DFT results

Crystal & Theory & net magnetic moment [μB per formula unit] \\
\hline
theta-CuAl$_2$ & DFT-r2SCAN & 0.00 \\